Computed values

crystal, symmetry, case, method, remark, result
In2AsP, I-42d, "point defect P_{i}, under the most favorable growth conditions for the defect", r2SCAN+rVV10 with HSE06 band edges, -, formation energy at the VBM for charge state +1 2.09 eV; formation energy at the VBM for charge state 0 2.78 eV; formation energy at the VBM for charge state -1 3.78 eV
Ag2ZnSiTe4, I-4, "N on Te's site, in the growth that favours it most", r2SCAN+rVV10 with HSE06 band edges, -, formation energy at the VBM for charge state 0 3.76 eV; formation energy at the VBM for charge state -1 3.81 eV
Ge5Te4S, Imm2, "point defect V_{Te}, defect at 4d (0, 0.1, 0.13), synthesis conditions under which it forms most readily", r2SCAN+rVV10 with HSE06 band edges, further charges may be stable, formation energy at the VBM for charge state 0 0.92 eV; formation energy at the VBM for charge state -1 0.92 eV; formation energy at the VBM for charge state -2 0.92 eV
Hf3ZrS8, R-3m, "point defect Zr_{Hf}, under the most favorable growth conditions for the defect", r2SCAN+rVV10 with HSE06 band edges, -, formation energy at the VBM for charge state +2 0.99 eV; formation energy at the VBM for charge state 0 0.04 eV